When the yttrium beryllium silicide YBe₂Si₂ (#164) is calculated with DFT (r2SCAN), the unit cell volume (5 atoms) is 83.45 Å³ and the volume per atom is 16.69 Å³.
We ran DFT (PBEsol) on Ag₂CuAl₄ intermetallic (#123) and found that its cell volume V is 112.7 Å³ and its number of formula units Z is 1.
When Ni₅GeP (#123) is calculated with DFT (PBEsol), the cell volume V is 78.19 Å³ and the number of formula units Z is 1.
We ran vdW-DF-cx on AgNbCl6 (P312) and found that its cell volume V (8 atoms) is 191.3 Å³.
When CaGe2O5 (P-1) is calculated with DFT (r2SCAN), the unit cell volume is 181.8 Å³ and the number of atoms in the cell is 16.
When CsK2Li3Se3O12 (Imm2) is calculated with hybrid DFT (HSE06), the unit cell volume (Z = 2) is 787.7 Å³.
When the hafnium tin platinum selenide HfSn₂PtSe₈ (#12) is calculated with WC, the unit cell volume (24 atoms) is 618.1 Å³.
We ran DFT (PBEsol) on the calcium lanthanum yttrium selenide Ca₄LaYSe₆ (#12) and found that its unit cell volume (24 atoms) is 601.6 Å³ and its volume per atom is 25.07 Å³.
When Sc4SiS2 (Cmc21) is calculated with DFT (r2SCAN), the conventional cell volume is 542.1 Å³ and the number of formula units Z is 4.
We ran HSE06+D3 on Nb₂MoO₆(SeO₃)(SeO₄) (#5) and found that its cell volume V is 1008 Å³ and its number of formula units Z is 4.
We ran DFT (r2SCAN) on TmCo3B2 (P6/mmm) and found that its cell volume V (Z = 1) is 62.94 Å³ and its volume per atom is 10.49 Å³.
We ran r²SCAN+U on the potassium manganese oxide K₂MnO₃ (#63) and found that its conventional cell volume is 363.8 Å³ and its number of formula units Z is 4.
When CuTi (Cmcm) is calculated with PET-MAD-S 1.6 (machine-learned potential) (remark: doubtful: it relaxed to a cell whose proportions differ from the given one's by over 8%), the cell volume is 113.9 Å³ and the number of formula units Z is 4.
We ran DFT (r2SCAN) on the hafnium titanium copper telluride Hf₅TiCuTe₂ (#38) and found that its unit cell volume (18 atoms) is 364.3 Å³.
When the rubidium potassium iridium oxide Rb₂K₂IrO₄ (#12) is calculated with DFT (r2SCAN), the unit cell volume is 365.4 Å³, the number of atoms in the cell is 18 and the volume per atom is 20.30 Å³.
When the aluminum lead phosphide AlPbP (#156) is calculated with DFT (r2SCAN), the unit cell volume (Z = 2) is 154.8 Å³.
We ran DFT (r2SCAN) on Sc3Zn3N (Fd-3m) and found that its volume of the unit cell (Z = 16) is 1726 Å³ and its volume per atom is 15.41 Å³.
When CuPt-ordered InGaAs2 (R3m) is calculated with DFT (PBE), the unit cell volume (hexagonal axes, 12 atoms) is 319.9 Å³.
When Sc₄SbTe₃ (#65) is calculated with DFT (PBEsol), the unit-cell volume is 392.7 Å³ and the number of atoms in the cell is 16.
When MoSSe (Pmn21) is calculated with r²SCAN+rVV10, the unit cell volume is 237.7 Å³ and the number of atoms in the cell is 12.
When the titanium niobium oxide TiNbO₂ (#166) is calculated with DFT (PBE), the volume of the conventional unit cell (hexagonal axes, Z = 9) is 430.9 Å³.
When Sc₅Pb₃ intermetallic (#193) is calculated with r²SCAN+rVV10, the unit cell volume is 383.4 Å³, the number of atoms in the cell is 16 and the volume per atom is 23.96 Å³.
When Ga₄AsPSb₂ (#2) is calculated with DFT (r2SCAN), the volume of the conventional unit cell is 165.3 Å³ and the number of formula units Z is 1.
When RhAl₇ intermetallic (#123) is calculated with hybrid DFT (HSE06), the conventional cell volume is 122.1 Å³ and the number of formula units Z is 1.